DFT results

[r2SCAN] HfNi2Zn (P63/mmc): N(E_F) with SOC = 0.55 per eV per atom, cohesive energy E_c including the spin-orbit interaction = 4.60 eV atom⁻¹
[r²SCAN+U] BaV₁₃O₁₈ (barium vanadium oxide) (P1̄, triclinic): single-crystal elastic constant C11 = 252 GPa, single-crystal elastic constant C12 = 111 GPa, single-crystal elastic constant C13 = 105 GPa, single-crystal elastic constant C22 = 255 GPa, single-crystal elastic constant C23 = 96.3 GPa, single-crystal elastic constant C33 = 298 GPa
[r²SCAN+rVV10] ZnCu₂SiS₄ (010) (Pc, monoclinic), atoms: as cut: surface ionization energy (IE) calculated with a semilocal XC functional = 4.77 eV, surface EA (semi-local DFT) = 2.61 eV
[r²SCAN+rVV10] ThTe₃ (thorium telluride) (P2₁/m, monoclinic): m_h* (DOS) = 1.9 mₑ, effective density of states for holes at T = 300 K = 6.7e+19 per cm³, ΔE(VB1–VB2) = 0.01 eV
[r2SCAN] half-Heusler PtScSb (100), top layer ScSb, then Pt, from the bulk band edges: VBM depth below vacuum = 3.74 eV
[r²SCAN+rVV10] Cs2Se5 (C2/m): effective mass of holes at 3° to the c-axis = 0.49 mₑ, m_h* along b = 0.68 mₑ, hole eff. mass (3° from bc-plane normal) = 1.2 mₑ
[PBEsol] K₄SeS₃ (P3m1, trigonal): mean clamped-ion dielectric constant = 3.679, mean long-wavelength refractive index = 1.918
[r²SCAN+rVV10] Heusler InTiPd₂: net spin moment = 0.00 μB/atom